We ran DFT (r2SCAN) on ordered AgGe₀.₅Si₀.₅Te₂ (C2, no. 5) and found that its unit cell volume (16 atoms) is 516.6 Å³.